[DFT-r2SCAN] amorphous Cu56Y21Si15Al8 (remark: a learned potential made the glass): N(E_F) = 0.40 per eV per atom, γ_band = 1.13 ×10⁻⁴ k_B/K per atom
[DFT-r2SCAN] amorphous Zr66Ni34 (remark: a learned potential made the glass): N(E_F) = 0.97 per eV per atom, γ_band = 2.8 ×10⁻⁴ k_B/K per atom
[DFT-r2SCAN] amorphous W49Zn29Al22 (remark: a learned potential made the glass; some cells are partly ordered): N(E_F) = 0.44 per eV per atom, γ_band = 1.2 ×10⁻⁴ k_B/K per atom
[DFT-r2SCAN] amorphous W70Si30 (remark: a learned potential made the glass): N(E_F) = 0.52 per eV per atom, γ_band = 1.4 ×10⁻⁴ k_B/K per atom
[DFT-r2SCAN] amorphous Ni50Y50 (remark: a learned potential made the glass): N(E_F) = 0.77 per eV per atom, γ_band = 2.2 ×10⁻⁴ k_B/K per atom
[DFT-r2SCAN] amorphous Ta65N35 (at.%) (remark: a learned potential made the glass; some cells are partly ordered): N(E_F) = 0.41 per eV per atom, γ_band = 1.17 ×10⁻⁴ k_B/K per atom
[DFT-r2SCAN] amorphous Zr73Si27 (at.%) (remark: a learned potential made the glass): N(E_F) = 0.85 per eV per atom, γ_band = 2.4 ×10⁻⁴ k_B/K per atom
[DFT-r2SCAN] amorphous Zr67La14B19 (at.%) (remark: a learned potential made the glass): N(E_F) = 0.94 per eV per atom, γ_band = 2.6 ×10⁻⁴ k_B/K per atom